First-principles data

Sc₂GeSiO₇ (space group Cm) was studied in rigid-ion Morse (force field), where its unit cell volume equals 266.9 Å³ and its number of formula units Z equals 2.
Within GGA-PBEsol, ScRh₆C₂Se₂ (space group Pm) is found to have a unit cell volume of 153.8 Å³ and a number of formula units Z of 1.
Within MACE-MPA-0 (machine-learned potential), Zn₃Cd₃Sn₅GeAs₁₂ (space group P1) is found to have a unit cell volume of 655.5 Å³ and a number of formula units Z of 1.
Within HSE06 hybrid DFT, Zr2Au2In (space group P42/mnm) is found to have a unit cell volume of 405.0 Å³ and a number of formula units Z of 4.
ordered Ta₀.₇₅Nb₀.₂₅Se₂ (space group P-3m1) was studied in rVV10, where its unit cell volume equals 275.4 Å³ and its number of atoms in the cell equals 12.
Within HSE06 hybrid DFT, CaCoTeO5 (space group C2/c) is found to have a unit cell volume of 423.9 Å³, a number of atoms in the cell of 32 and a volume per atom of 13.25 Å³.
PdAuAl₂ (space group P4/mmm) was studied in DFT-LDA, where its unit cell volume equals 58.60 Å³ and its number of formula units Z equals 1.
Within r2SCAN meta-GGA, Y2ZnGeN4 (space group I-4) is found to have a unit cell volume of 231.5 Å³ and a number of atoms in the cell of 16.